tetragonal Ta₅Al₃ in P4̄m2 by r2SCAN → formation energy from the elements -0.2 eV/atom
orthorhombic CuHSe in Ama2 by r2SCAN → calculated minimum direct band gap 0.649 eV
triclinic C₆H₁₄N₂O₂Si in P1̄ by r2SCAN+rVV10 → EFG tensor eigenvalue Vzz for Si -4.38 ×10²¹ V/m², quadrupole asymmetry parameter for silicon 0.86
orthorhombic LuScTe₂BrCl in Pmm2 by r2SCAN+D3(BJ) → calculated minimum direct band gap 1.154 eV